Simulation summary

When pyrite-type MgTe2 (at a temperature of 300 K) is calculated with r2SCAN+rVV10, the median free path ℓ of the phonons that carry heat is 32 nm, the v_median of heat-carrying phonons is 1.3 km s⁻¹ and the τ_median of heat-conducting phonons is 29 ps.

We ran r2SCAN on monoclinic TiRhSn [Cm] (at a temperature of 300 K) and found that its median free path ℓ of the phonons that carry heat is 55 nm, its v_median of heat-carrying phonons is 2.5 km s⁻¹ and its τ_median of heat-conducting phonons is 20 ps.

When monoclinic Cu4FeGe2S7 [C2] (at a temperature of 300 K) is calculated with r2SCAN, the median free path ℓ of the phonons that carry heat is 170 nm, the v_median of heat-carrying phonons is 2.9 km s⁻¹ and the τ_median of heat-conducting phonons is 57 ps.

We ran r2SCAN on Au2Ga2Se3S [C2] (at 600 K) and found that its median free path ℓ of the phonons that carry heat is 14 nm, its v_median of heat-carrying phonons is 1.5 km s⁻¹ and its τ_median of heat-conducting phonons is 8.2 ps.